Within AM05, alpha-WB is found to have a unit cell volume of 163.2 Å³, a number of formula units Z of 8 and a volume per atom of 10.20 Å³.

B7 Co4 Nb3 (Cmcm) was studied in r2SCAN meta-GGA, where its unit cell volume (Z = 4) equals 514.6 Å³.